r2SCAN+rVV10 predicts that Tl(H2)(SH) (Pmc21) has a hole mass (along a) of 0.61 m_e, a hole mass (along c) of 0.93 m_e and a hole mass (along b) of 3.0 m_e.